DFT results

compound  space group  theory  result
monoclinic CuAuSiTe3  Cc, monoclinic  DFT (r2SCAN)  cell volume V 663.4 Å³; number of atoms in the cell 24
triclinic In2TeSe5  P1, triclinic  r²SCAN+rVV10  unit cell volume 1368 Å³; number of formula units Z 6; volume per atom 28.51 Å³
rhombohedral Ge3BiGaTe6  R3m, rhombohedral  rVV10  unit cell volume (hexagonal axes, Z = 3) 1010 Å³; volume per atom 30.61 Å³
tetragonal Co4Rh5Zn  P4/mmm, tetragonal  PET-OMat-S (machine-learned potential)  cell volume V (10 atoms) 129.0 Å³